Simulation summary

Compound	Space group	Functional	Result
Sc2Zn3Ga4	Cmce, orthorhombic	r2SCAN	reflectance (450 nm) 58 %; reflectance (550 nm) 60 %; reflectance (633 nm) 62 %; reflectance (650 nm) 63 %
Mg3O2S	Pmmn	r2SCAN+rVV10	formation energy -2.47 eV per atom
IrGa	C2/m, monoclinic	r2SCAN	mean Bader basin volume (Ir) 18.0 Å³; mean Bader basin volume (Ga) 10.0 Å³
La3Pd3In2Sn	Amm2	r2SCAN	field gradient Vzz (In) 5.15 ×10²¹ V/m²; field gradient's asymmetry (In) 0.36; quadrupole coupling size (In) 96.2 MHz; highest NQR line (In) 15.9 MHz; field gradient Vzz (Sn) 11.5 ×10²¹ V/m²; field gradient's asymmetry (Sn) 0.40